| crystal | symmetry | case | method | result |
|---|---|---|---|---|
| LaRuPtGa2 | P4/nmm, #129 | 99Ru Mössbauer spectrum | r2SCAN | Ru Mössbauer shift δ (w.r.t. Ru metal) -0.35 mm/s; nuclear quadrupole coupling constant of ruthenium 1.12 mm/s; zz component of the Ru electric-field-gradient tensor in its principal axis system 14.5 ×10²¹ V/m²; Ru-site field-gradient asymmetry parameter 0.00 |
| TaRu2Zn | Fm-3m, #225 | 99Ru Mössbauer spectrum | r2SCAN | Ru Mössbauer shift δ (w.r.t. Ru metal) -0.28 mm/s; nuclear quadrupole coupling constant of ruthenium 0.00 mm/s |
| Sc2RuAu | P4/mmm, #123 | 99Ru Mössbauer spectrum | r2SCAN | Ru Mössbauer shift δ (w.r.t. Ru metal) -0.14 mm/s; nuclear quadrupole coupling constant of ruthenium -0.55 mm/s; zz component of the Ru electric-field-gradient tensor in its principal axis system -7.08 ×10²¹ V/m²; Ru-site field-gradient asymmetry parameter 0.00 |
| Fe3Ni12Ru | P4/mmm | 99Ru Mössbauer spectrum | r2SCAN | Ru Mössbauer shift δ (w.r.t. Ru metal) -0.06 mm/s; nuclear quadrupole coupling constant of ruthenium 0.04 mm/s; zz component of the Ru electric-field-gradient tensor in its principal axis system 0.48 ×10²¹ V/m²; Ru-site field-gradient asymmetry parameter 0.00 |
| La2Ni3RuP4 | P-4m2, #115 | 99Ru Mössbauer spectrum | r2SCAN | Ru Mössbauer shift δ (w.r.t. Ru metal) -0.43 mm/s; nuclear quadrupole coupling constant of ruthenium -0.62 mm/s; zz component of the Ru electric-field-gradient tensor in its principal axis system -7.95 ×10²¹ V/m²; Ru-site field-gradient asymmetry parameter 0.00 |